Simulation summary

Ca3RhC4 (C2/m) by r2SCAN meta-GGA => per-atom electron population of the occupied Rh(4d) states 8.6, centre of gravity of the occupied Rh 4d states with respect to the Fermi energy -2.58 eV, per-atom electron population of the occupied C(2p) states 3.4, centre of gravity of the occupied C 2p states with respect to the Fermi energy -5.02 eV